[HSE06] Mg3Pd3Zn2 (Immm) (remark: doubtful: it relaxed to a cell whose proportions differ from the given one's by over 8%): unit cell volume = 250.6 Å³, number of atoms in the cell = 16
[rev-vdW-DF2] Er2SI2 (R-3m, No. 166): conventional cell volume (hexagonal axes) = 428.0 Å³, number of atoms in the cell = 15
[PBEsol] Pa4TiMo (P6/mmm, No. 191): unit cell volume (6 atoms) = 121.4 Å³
[r2SCAN+rVV10] Sr4Au2BiSb (P4/mmm, No. 123): conventional cell volume (8 atoms) = 244.0 Å³, volume per atom = 30.50 Å³
[HSE06] Hf3TiC2N2 (P-6m2): unit cell volume = 92.19 Å³, number of formula units Z = 1, volume per atom = 11.52 Å³
[r²SCAN] NaLiV2S4 (P-3m1): cell volume = 123.1 Å³, number of formula units Z = 1, volume per atom = 15.38 Å³
[PBE] hexagonal close-packed Zn: cell volume V (2 atoms) = 30.52 Å³, volume per atom = 15.26 Å³
[PET-OMAD-S (machine-learned potential)] IrPTe (Pca21): volume of the unit cell (Z = 4) = 220.9 Å³